Crystal  Method  Ideal work of separation [J/m^2]  Shortest nearest-neighbor distance across the interface [Å]  Interface dipole barrier [eV]
Ba2SnO4(001)/TaRuSb(110) stack  r2SCAN+rVV10  1.63  1.81  -2.98